DFT results

Compound & Symmetry & Method & Remark & Total spin moment per formula unit [μB] \\
\hline
Al6CaPd & P4/mmm & r²SCAN & - & 0.00 \\
Br2ClLiSr & Pnma & r²SCAN+rVV10 & - & 0.00 \\
ClOV & Pmmn & PBE+D3(BJ) & other calculations of this phase find no net moment & 2.00 \\
Fe2O12TaW3 & P-1 & r²SCAN & the magnetic order is undecided & 7.05 \\
TiAl3-type Ni3Ta & - & r²SCAN+rVV10 & - & 0.00 \\
La2NiSr & C2/m & r²SCAN & - & 0.00 \\
AlCuGe2N4 & Pc & r²SCAN+rVV10 & - & 0.00 \\
CaMgTe2 & I-42d & r²SCAN+rVV10 & - & 0.00 \\
AgF6Ni2 & P4_2/mnm & r²SCAN+U & - & 0.00 \\
Na2TaTe4Tl & I-42m & r²SCAN+rVV10 & - & 0.00 \\
As2EuIn2 & P6_3/mmc & LAK & - & 7.0 \\
MoSe4V & P-6m2 & LDA & - & 0.36 \\
Rb3NbSe4 & Pnma & r²SCAN+rVV10 & - & 0.00 \\
Al2CaSe4 & I-4 & r²SCAN+rVV10 & - & 0.00 \\
NNbO3Ti & P1 & r²SCAN & - & 0.00 \\
AuCrSnTe5 & Pm & r²SCAN+rVV10 & - & 0.00 \\
CaCo2P2 & I4/mmm & BEEF-vdW & - & 1.23 \\
LuCu3CrTc3O12 & R-3 & r²SCAN+U & - & 3.0 \\
MgRhTeO6 & P-31c & r²SCAN & - & 1.00 \\
AlIrTiZn & F-43m & r²SCAN & - & 0.00 \\
L12 Fe3Ge & - & SCAN & - & 7.71 \\
double perovskite Br6Cs2NaY & - & r²SCAN & - & 0.00 \\
Cs2NaS & P4/nmm & r²SCAN & - & 0.00 \\
Au2V & Immm & r²SCAN & not the ground state; doubtful: it relaxed to a cell whose proportions differ from the given one's by over 8% & 2.20 \\